Computed values

Crystal, Case, Method, Remark, Minimum first-shell coordination distance d_min of Ba [Å]
CaC2-type barium peroxide, "+4.5% shear, axes [110] and [001]", r2SCAN, doubtful, 2.685